Calculated properties

When Al2SnO4F2 (Pnma) is calculated with DFT-r2SCAN, the phonon entropy Sph(50 K) is 5.4 J/(mol K), the phonon entropy Sph(100 K) is 27.9 J/(mol K), the phonon entropy Sph(200 K) is 85.5 J/(mol K), the phonon entropy Sph(298 K) is 141.3 J/(mol K), the phonon entropy Sph(600 K) is 270.0 J/(mol K) and the phonon entropy Sph(1000 K) is 378.0 J/(mol K). We ran r2SCAN+rVV10 on zirconium(IV) selenide (ZrSe2) (#186) and found that its phonon entropy Sph(50 K) is 12.0 J/(mol K), its phonon entropy Sph(100 K) is 38.7 J/(mol K), its phonon entropy Sph(200 K) is 80.7 J/(mol K), its phonon entropy Sph(298 K) is 108.6 J/(mol K), its phonon entropy Sph(600 K) is 159.6 J/(mol K) and its phonon entropy Sph(1000 K) is 197.4 J/(mol K). We ran DFT-r2SCAN on calcium indium sulfide (CaIn2S4) (#66) and found that its phonon entropy Sph(50 K) is 30.1 J/(mol K), its phonon entropy Sph(100 K) is 83.3 J/(mol K), its phonon entropy Sph(200 K) is 170.8 J/(mol K), its phonon entropy Sph(298 K) is 232.4 J/(mol K), its phonon entropy Sph(600 K) is 349.3 J/(mol K) and its phonon entropy Sph(1000 K) is 437.5 J/(mol K). When Rb3SbS3 (#198) is calculated with r2SCAN+rVV10, the phonon entropy Sph(50 K) is 62.3 J/(mol K), the phonon entropy Sph(100 K) is 137.2 J/(mol K), the phonon entropy Sph(200 K) is 238.7 J/(mol K), the phonon entropy Sph(298 K) is 303.8 J/(mol K), the phonon entropy Sph(600 K) is 422.8 J/(mol K) and the phonon entropy Sph(1000 K) is 511.0 J/(mol K). We ran DFT-r2SCAN on KGa3 (I-4m2) and found that its phonon entropy Sph(50 K) is 22.8 J/(mol K), its phonon entropy Sph(100 K) is 63.6 J/(mol K), its phonon entropy Sph(200 K) is 122.0 J/(mol K), its phonon entropy Sph(298 K) is 159.6 J/(mol K), its phonon entropy Sph(600 K) is 228.0 J/(mol K) and its phonon entropy Sph(1000 K) is 278.8 J/(mol K). When 1T-tantalum(IV) selenide (TaSe2) is calculated with r2SCAN+rVV10, the phonon entropy Sph(50 K) is 12.0 J/(mol K), the phonon entropy Sph(100 K) is 37.2 J/(mol K), the phonon entropy Sph(200 K) is 78.3 J/(mol K), the phonon entropy Sph(298 K) is 105.9 J/(mol K), the phonon entropy Sph(600 K) is 156.9 J/(mol K) and the phonon entropy Sph(1000 K) is 194.7 J/(mol K). When double perovskite MnNiSm2O6 is calculated with r2SCAN+U, the phonon entropy Sph(50 K) is 12 J/(mol K), the phonon entropy Sph(100 K) is 45 J/(mol K), the phonon entropy Sph(200 K) is 124 J/(mol K), the phonon entropy Sph(298 K) is 194 J/(mol K), the phonon entropy Sph(600 K) is 345 J/(mol K) and the phonon entropy Sph(1000 K) is 468 J/(mol K). We ran DFT-r2SCAN on Cu6GeNbS8 (P63mc) and found that its phonon entropy Sph(50 K) is 51 J/(mol K), its phonon entropy Sph(100 K) is 157 J/(mol K), its phonon entropy Sph(200 K) is 344 J/(mol K), its phonon entropy Sph(298 K) is 482 J/(mol K), its phonon entropy Sph(600 K) is 746 J/(mol K) and its phonon entropy Sph(1000 K) is 946 J/(mol K).